First-principles data

monoclinic Ba7Au4Zn (space group Cm, monoclinic) by DFT-r2SCAN => energy above hull (E_hull) 46 meV per atom, E_coh per atom 2.99 eV per atom, total DOS at the Fermi energy 0.68 per eV per atom, bare linear specific-heat coefficient γb 19.2 mJ/(mol K²), mass per unit volume 6.06 g/cm^3, heat of formation with spin-orbit effects included -0.528 eV per atom
anti-CdI2-type Ti2O (space group P-3m1) by DFT-r2SCAN => CV,m at 50 K 3.9 J/(mol K), CV,m at 100 K 21.9 J/(mol K), CV,m at 200 K 49.8 J/(mol K), CV,m at 298 K 61.5 J/(mol K), CV,m at 600 K 71.1 J/(mol K), CV,m at 1000 K 73.5 J/(mol K)